Calculated properties

Within DFT (PBEsol), Ag1 As1 Eu1 (No. 194) is found to have a spin polarisation near the Fermi level of 97.06 % and a largest spin moment on one atom of 6.582 μB.
Co1 In4 (No. 68) (at the lattice parameters of CoSn<sub>4</sub>) was studied in DFT (PBEsol) (remark: doubtful), where its spin polarisation near the Fermi level equals -3.42 % and its largest spin moment on one atom equals 0.084 μB.
TiHf2VO8 (C222) (+2% biaxial strain in the (100) plane, other dimensions held) was studied in DFT (r2SCAN), where its spin polarisation near the Fermi level equals 98.68 %, its largest spin moment on one atom equals 0.894 μB and its mean in-plane stress, positive in tension equals 7.635 GPa.
Within DFT (PBEsol), scheelite CeNbO<sub>4</sub> is found to have a spin polarisation near the Fermi level of 76.29 % and a largest spin moment on one atom of 0.855 μB.
The (010) facet of Al6 Co5 Cu1 (No. 65) (6.1-Å-thick slab) was studied in DFT (r2SCAN), where its spin polarisation near the Fermi level equals -11.96 % and its largest spin moment on one atom equals 0.752 μB.
The (100) facet of Al1 Fe2 Zn1 (No. 119) (5.4-Å-thick slab) was studied in hybrid DFT (HSE06) (remark: doubtful), where its spin polarisation near the Fermi level equals 24.58 %.
Within DFT (r2SCAN), Os1 Pd8 (No. 139) is found to have a spin polarisation near the Fermi level of -0.86 %, a shear modulus (Hill average) of 66.78 GPa, a Young's modulus (Hill average) of 180.0 GPa, an elastic constant C11 of 301.4 GPa, an elastic constant C12 of 116.5 GPa and an elastic constant C13 of 171.6 GPa.
Within HISS, Al1 Sn1 V6 (No. 200) is found to have a spin polarisation near the Fermi level of -42.68 % and a largest spin moment on one atom of 0.386 μB.